When Tl₃Mn₂Cl₂F₅ (I4/mmm, no. 139) is calculated with r2SCAN+U+rVV10, the 3p orbital population per Cl atom (occupied states) is 5.4, the occupied Cl 3p band center relative to the valence band maximum is -2.51 eV, the 2p orbital population per F atom (occupied states) is 5.7 and the occupied F 2p band center relative to the valence band maximum is -4.11 eV.

When cobalt(II) selenide (CoSe) (Pmmn, no. 59) is calculated with r2SCAN+rVV10, the 3d orbital population per Co atom (occupied states) is 7.7, the occupied Co 3d band center relative to the Fermi level is -2.74 eV, the 4p orbital population per Se atom (occupied states) is 4.6 and the occupied Se 4p band center relative to the Fermi level is -4.14 eV.

When La₃Al₂ (Immm, no. 71) is calculated with r²SCAN, the 5d orbital population per La atom (occupied states) is 2.3, the occupied La 5d band center relative to the Fermi level is -1.34 eV, the 4f orbital population per La atom (occupied states) is 0.1, the occupied La 4f band center relative to the Fermi level is -0.82 eV, the 3p orbital population per Al atom (occupied states) is 2.1 and the occupied Al 3p band center relative to the Fermi level is -1.40 eV.

When Sr₃(SeO₃)₂Cl₂ (C2, no. 5) is calculated with r²SCAN, the 4p orbital population per Se atom (occupied states) is 2.1, the occupied Se 4p band center relative to the valence band maximum is -4.77 eV, the 3p orbital population per Cl atom (occupied states) is 5.8, the occupied Cl 3p band center relative to the valence band maximum is -1.88 eV, the 2p orbital population per O atom (occupied states) is 5.0 and the occupied O 2p band center relative to the valence band maximum is -2.48 eV.

We ran r²SCAN on Zr3NiRh2Ga3 (P-62m) and found that its 4s orbital population per Ga atom (occupied states) is 1.2, its occupied Ga 4s band center relative to the Fermi level is -6.82 eV, its 4p orbital population per Ga atom (occupied states) is 2.4 and its occupied Ga 4p band center relative to the Fermi level is -2.89 eV.

When C₁₁H₁₃F₃O₇ (P2₁, no. 4) is calculated with r2SCAN+rVV10, the 2p orbital population per C atom (occupied states) is 2.4, the occupied C 2p band center relative to the valence band maximum is -4.87 eV, the 1s orbital population per H atom (occupied states) is 0.7, the occupied H 1s band center relative to the valence band maximum is -4.31 eV, the 2p orbital population per O atom (occupied states) is 4.5 and the occupied O 2p band center relative to the valence band maximum is -3.20 eV.

We ran r²SCAN on TlHF₃ (C2/c, no. 15) and found that its 2p orbital population per F atom (occupied states) is 5.6 and its occupied F 2p band center relative to the valence band maximum is -3.26 eV.

When nickel antimony sulfide (NiSbS) (P2₁/c, no. 14) is calculated with r²SCAN, the 3d orbital population per Ni atom (occupied states) is 8.8, the occupied Ni 3d band center relative to the Fermi level is -2.54 eV, the 5s orbital population per Sb atom (occupied states) is 1.8, the occupied Sb 5s band center relative to the Fermi level is -9.64 eV, the 5p orbital population per Sb atom (occupied states) is 3.1 and the occupied Sb 5p band center relative to the Fermi level is -4.08 eV.

We ran r²SCAN on La₅Mg₂In (I4/mmm, no. 139) and found that its 5p orbital population per In atom (occupied states) is 2.2 and its occupied In 5p band center relative to the Fermi level is -1.26 eV.

When ScRhPtAl (F4̄3m, no. 216) is calculated with r²SCAN, the 3p orbital population per Al atom (occupied states) is 2.3 and the occupied Al 3p band center relative to the Fermi level is -3.94 eV.

We ran r²SCAN on La₉In₄C (I4/m, no. 87) and found that its 5d orbital population per La atom (occupied states) is 2.0, its occupied La 5d band center relative to the Fermi level is -1.42 eV, its 4f orbital population per La atom (occupied states) is 0.1, its occupied La 4f band center relative to the Fermi level is -1.00 eV, its 5s orbital population per In atom (occupied states) is 1.2 and its occupied In 5s band center relative to the Fermi level is -5.24 eV.

When ZrF4·3H2O (P21/c) is calculated with r2SCAN+rVV10, the 2p orbital population per F atom (occupied states) is 5.6 and the occupied F 2p band center relative to the valence band maximum is -2.24 eV.

When lithium arsenide (Li₃As) (P6₃/mmc, no. 194) is calculated with r²SCAN, the 4s orbital population per As atom (occupied states) is 1.7, the occupied As 4s band center relative to the valence band maximum is -9.79 eV, the 4p orbital population per As atom (occupied states) is 4.9 and the occupied As 4p band center relative to the valence band maximum is -1.67 eV.

When KAgHgCl₄ (P2₁/m, no. 11) is calculated with r2SCAN+rVV10, the 3p orbital population per K atom (occupied states) is 6.0, the occupied K 3p band center relative to the valence band maximum is -12.13 eV, the 4d orbital population per Ag atom (occupied states) is 9.9, the occupied Ag 4d band center relative to the valence band maximum is -1.61 eV, the 5d orbital population per Hg atom (occupied states) is 10 and the occupied Hg 5d band center relative to the valence band maximum is -5.84 eV.

We ran r²SCAN on V4Mn5Si (P4/mmm) and found that its 3d orbital population per V atom (occupied states) is 3.9, its occupied V 3d band center relative to the Fermi level is -2.02 eV, its 3d orbital population per Mn atom (occupied states) is 5.8, its occupied Mn 3d band center relative to the Fermi level is -2.60 eV, its 3p orbital population per Si atom (occupied states) is 3.1 and its occupied Si 3p band center relative to the Fermi level is -4.63 eV.

When Ba₂Fe₂OS₂F₂ (I4/mmm, no. 139) is calculated with r²SCAN, the 5p orbital population per Ba atom (occupied states) is 5.9, the occupied Ba 5p band center relative to the valence band maximum is -12.70 eV, the 3d orbital population per Fe atom (occupied states) is 6.3, the occupied Fe 3d band center relative to the valence band maximum is -3.04 eV, the 2p orbital population per O atom (occupied states) is 5.2 and the occupied O 2p band center relative to the valence band maximum is -5.04 eV.

We ran r2SCAN+U+rVV10 on K₃AgMn₂Br₉ (P3̄m1, no. 164) and found that its 3p orbital population per K atom (occupied states) is 6.0, its occupied K 3p band center relative to the Fermi level is -13.25 eV, its 4d orbital population per Ag atom (occupied states) is 9.7, its occupied Ag 4d band center relative to the Fermi level is -3.29 eV, its 3d orbital population per Mn atom (occupied states) is 5.2 and its occupied Mn 3d band center relative to the Fermi level is -3.99 eV.

When C₂₂H₃₈Cl₂O₈P₂Pt (P1̄, no. 2) is calculated with r2SCAN+rVV10, the 5d orbital population per Pt atom (occupied states) is 8.8, the occupied Pt 5d band center relative to the valence band maximum is -1.97 eV, the 1s orbital population per H atom (occupied states) is 0.7, the occupied H 1s band center relative to the valence band maximum is -4.93 eV, the 2p orbital population per C atom (occupied states) is 2.8 and the occupied C 2p band center relative to the valence band maximum is -5.03 eV.

We ran r²SCAN on Hf₂FeGe₂ (C2/m, no. 12) and found that its 5d orbital population per Hf atom (occupied states) is 3.1, its occupied Hf 5d band center relative to the Fermi level is -2.51 eV, its 3d orbital population per Fe atom (occupied states) is 6.9, its occupied Fe 3d band center relative to the Fermi level is -2.41 eV, its 4s orbital population per Ge atom (occupied states) is 1.3 and its occupied Ge 4s band center relative to the Fermi level is -9.74 eV.

When BaCu₃Ga₂ (C2/m, no. 12) is calculated with r²SCAN, the 4p orbital population per Ga atom (occupied states) is 2.8 and the occupied Ga 4p band center relative to the Fermi level is -2.65 eV.

We ran r²SCAN on Rh₂NbIn (Fm3̄m, no. 225) and found that its 4d orbital population per Rh atom (occupied states) is 8.3, its occupied Rh 4d band center relative to the Fermi level is -3.16 eV, its 4d orbital population per Nb atom (occupied states) is 4.0, its occupied Nb 4d band center relative to the Fermi level is -3.33 eV, its 5s orbital population per In atom (occupied states) is 1.1 and its occupied In 5s band center relative to the Fermi level is -7.18 eV.

When Ca2LaRuO6 (P-1) is calculated with r²SCAN, the 2p orbital population per O atom (occupied states) is 5.0 and the occupied O 2p band center relative to the valence band maximum is -2.53 eV.

When FeNiPt₂ (P4/mmm, no. 123) is calculated with r²SCAN, the 3d orbital population per Fe atom (occupied states) is 6.5, the occupied Fe 3d band center relative to the Fermi level is -3.37 eV, the 3d orbital population per Ni atom (occupied states) is 8.7, the occupied Ni 3d band center relative to the Fermi level is -1.96 eV, the 5d orbital population per Pt atom (occupied states) is 9.0 and the occupied Pt 5d band center relative to the Fermi level is -3.75 eV.

When RbPtO2 (Cmcm) is calculated with r²SCAN, the 4p orbital population per Rb atom (occupied states) is 6.0, the occupied Rb 4p band center relative to the valence band maximum is -10.41 eV, the 5d orbital population per Pt atom (occupied states) is 8.0, the occupied Pt 5d band center relative to the valence band maximum is -2.84 eV, the 2p orbital population per O atom (occupied states) is 4.9 and the occupied O 2p band center relative to the valence band maximum is -3.71 eV.